First-principles data

- CoAgCu (space group No. 12): PBEsol+DMFT Sommerfeld coefficient γ 40.83 mJ/(mol K²)
- Ca2RhIn8 (space group No. 123): r2SCAN distance to the convex hull 19 meV atom⁻¹, cohesive energy 3.07 eV per atom, electronic density of states at the Fermi level N(EF) 0.37 per eV per atom, Sommerfeld constant without mass enhancement 9.6 mJ/(mol K²), crystal density 6.90 g/cc
- AuGe (space group No. 65): a learned potential, harmonic, at constant volume, without any electrons' part, on a structure that the potential relaxed and DFT didn't constant-volume heat capacity CV at 298 K (MLIP, harmonic approximation) 47.4 J/(mol K)
- Ni6ZnAl (space group No. 123): r2SCAN distance to the convex hull 11 meV atom⁻¹, cohesive energy 4.39 eV per atom, electronic density of states at the Fermi level N(EF) 0.57 per eV per atom, Sommerfeld constant without mass enhancement 10.80 mJ/(mol K²), crystal density 8.39 g/cc
- CuAuIn4 (space group P4/mmm): r2SCAN heat capacity Cp at 300 K 153.06 J/(mol K), entropy at 298.15 K 265.92 J/(mol K)
- Ru2ZnO6 (space group No. 136): PBEsol+DMFT Sommerfeld coefficient γ 15.012 mJ/(mol K²)
- LaYRhIr (space group No. 216): r2SCAN distance to the convex hull 113 meV atom⁻¹, cohesive energy 5.89 eV per atom, electronic density of states at the Fermi level N(EF) 0.43 per eV per atom, Sommerfeld constant without mass enhancement 4.04 mJ/(mol K²), crystal density 10.11 g/cc, SOC-corrected formation energy -0.721 eV per atom
- PdSnSb (space group P21/c): r2SCAN distance to the convex hull 0.0 meV atom⁻¹, cohesive energy 3.65 eV per atom, electronic density of states at the Fermi level N(EF) 0.19 per eV per atom, Sommerfeld constant without mass enhancement 1.38 mJ/(mol K²), crystal density 8.36 g/cc, SOC-corrected formation energy -0.344 eV per atom